Calculated properties

Ca2MnN3 (P-1) by DFT-r2SCAN → elastic constant (C44) 76.3 GPa, elastic constant (C55) 41.9 GPa, elastic constant (C66) 45.9 GPa, elastic constant (C14) 4.9 GPa, elastic constant (C15) 1.8 GPa, elastic constant (C16) -5.4 GPa
Ag2MnSiS4 (No. 121) by r²SCAN and HSE06 → elastic constant (C11) 79.2 GPa, elastic constant (C12) 57.6 GPa, elastic constant (C13) 55.6 GPa, elastic constant (C33) 85.9 GPa, elastic constant (C44) 19.0 GPa, elastic constant (C66) 25.6 GPa
InTaO4 (I41md) by DFT-r2SCAN → elastic constant (C11) 427 GPa, elastic constant (C12) 29.1 GPa, elastic constant (C13) 155 GPa, elastic constant (C33) 397 GPa, elastic constant (C44) 85.3 GPa, elastic constant (C66) 26.3 GPa
C8H9Cl2NO4 (No. 2) by r²SCAN+rVV10 → elastic constant (C45) 2.3 GPa, elastic constant (C46) 0.5 GPa, elastic constant (C56) 0.2 GPa
SrCa2GaN (P4/mmm) by r²SCAN+rVV10 → elastic constant (C11) 105 GPa, elastic constant (C12) 31.4 GPa, elastic constant (C13) 22.8 GPa, elastic constant (C33) 93.0 GPa, elastic constant (C44) 31.0 GPa, elastic constant (C66) 41.6 GPa
K2CdAu4S4 (No. 72) by DFT-r2SCAN → elastic constant (C44) 9.2 GPa, elastic constant (C55) 8.7 GPa, elastic constant (C66) 10.1 GPa
HfTi2Al5 (I4/mmm) by DFT-r2SCAN → elastic constant (C11) 203 GPa, elastic constant (C12) 83.3 GPa, elastic constant (C13) 68.1 GPa, elastic constant (C33) 215 GPa, elastic constant (C44) 107 GPa, elastic constant (C66) 92.8 GPa
Ca2AuN (No. 166) by DFT-r2SCAN → elastic constant (C11) 110 GPa, elastic constant (C12) 36.0 GPa, elastic constant (C13) 37.6 GPa, elastic constant (C33) 108 GPa, elastic constant (C44) 32.7 GPa, elastic constant (C14) 10.0 GPa
PtCuAgIn (F-43m) by DFT-r2SCAN → elastic constant (C11) 143 GPa, elastic constant (C12) 145 GPa, elastic constant (C44) 61.8 GPa
KVP2S7 (C2) by DFT-r2SCAN → elastic constant (C46) 0.2 GPa
MnFeRh4Al2 (No. 123) by DFT-r2SCAN → elastic constant (C11) 370 GPa, elastic constant (C12) 118 GPa, elastic constant (C13) 143 GPa, elastic constant (C33) 338 GPa, elastic constant (C44) 128 GPa, elastic constant (C66) 98.7 GPa
Sc2NbB6 (No. 191) by DFT-r2SCAN → elastic constant (C11) 586 GPa, elastic constant (C12) 48.0 GPa, elastic constant (C13) 96.2 GPa, elastic constant (C33) 431 GPa, elastic constant (C44) 242 GPa